Calculated properties

## hexagonal GaO3Sc in P6_3cm
HISS results
calculated band gap by HISS: 5.91 eV
calculated excess of the least direct gap over the band gap by HISS: 0.18 eV